Computed values

## Mn3IrSn in P213
r²SCAN results
heat of formation: -0.19 eV/atom

## body-centered cubic Li
r2SCAN, Reuss's bound at 300 K results
bulk modulus B_0: 12 GPa
experiment: bulk modulus 11.402 GPa (bcc, 298 K, annealed)

## Ag2Co3P4O14 in P-1
r2SCAN+U results
maximum sphere-projected spin moment: 2.65 μB

## GaMnNi2 in I4/mmm, (100)-oriented surface, slab thickness = 3.7 Å
WC results
vacuum work function: 4.19 eV

## PaPbCl6 in P-31c
r2SCAN+rVV10 results
heat of formation: -1.95 eV/atom

## Na5AuO4 in C2/m
r²SCAN results
root-mean-square displacement of sodium atoms along a at 298 K: 0.118 Å
b-axis RMS displacement of Na at 298 K: 0.112 Å
r.m.s. amplitude of thermal vibration of Na along the c-axis at T = 298 K: 0.120 Å
root-mean-square displacement of gold atoms along a at 298 K: 0.083 Å
b-axis RMS displacement of Au at 298 K: 0.077 Å
r.m.s. amplitude of thermal vibration of Au along the c-axis at T = 298 K: 0.086 Å

## Li3TeS3Br in R3m
HSE results
calculated lowest direct bandgap: 3.10 eV
calculated E_g (with SOC): 3.06 eV
calculated smallest same-k valence-to-conduction gap with SOC: 3.06 eV

## orthorhombic SiS2(010) on top of cubic PbSe(100)
r2SCAN+rVV10 with HSE06 band edges results
valence-band edge of SiS2 above that of PbSe: -2.45 eV